Task: estimate the PET-OMAD-S (machine-learned potential) result for ScNbO<sub>4</sub> (scandium niobium oxide) [Pnc2, orthorhombic].
Answer: unit cell volume (Z = 2) 138.6 Å³ and volume per atom 11.55 Å³